First-principles data

compound, symmetry, functional, remark, result
HfW on amorphous ZrO2, -, r²SCAN with HSE06 band edges, a learned potential made the glass; doubtful, φ_Bp 4.21 eV
AgHg2InS4, "Cm, monoclinic", r²SCAN+rVV10, -, ρ_calc 6.27 g/cc; E_hull (compound itself excluded from the hull) 42 meV atom⁻¹; atomization energy per atom 2.81 eV atom⁻¹
K2TiH2F8, "P21/c, monoclinic", r²SCAN with spin–orbit coupling, -, VB spin splitting 0.00 meV; VB spin-splitting coefficient α 0.00 eV Å; energy separation of the spin-split conduction bands 0.00 meV; linear spin-splitting coefficient of the conduction band 0.00 eV Å
La2Cu4AuSn3, P-4m2, DFT (r2SCAN), -, avg. Bader charge (La) 1.55 e; avg. Bader charge (Cu) -0.33 e; avg. Bader charge (Au) -0.82 e; avg. Bader charge (Sn) -0.33 e